Simulation summary

Q: What does hybrid DFT (HSE06) give for Bi4Te3Se3 (space group R3m, #160)?
A: The calculated min. direct gap is 0.63 eV.

Task: estimate the hybrid DFT (HSE06) result for La2GeI2 (space group R-3m).
Answer: calculated min. direct gap 0.73 eV

Q: What does DFT (PBE) give for BaFe2O4 (space group C2, #5)?
A: The calculated min. direct gap is 1.54 eV.

Q: What does hybrid DFT (HSE06) give for NaCaP (space group Pnma)?
A: The calculated min. direct gap is 2.34 eV.

Task: estimate the r²SCAN+rVV10 result for ScNbO2F4 (space group Amm2, #38).
Answer: calculated min. direct gap 3.85 eV

Q: What does hybrid DFT (HSE06) give for UON (space group R-3m, #166)?
A: The calculated min. direct gap is 1.85 eV.

Q: What does r²SCAN+D4 give for (C2H4O2)2(Cl2) (space group P-1, #2)?
A: The calculated min. direct gap is 3.55 eV.

Q: What does HSE06+D3 give for LaTeCl (space group Pnma)?
A: The calculated min. direct gap is 1.41 eV, the ρ is 6.20 g cm⁻³ and the energy relative to competing phases is -30 meV atom⁻¹.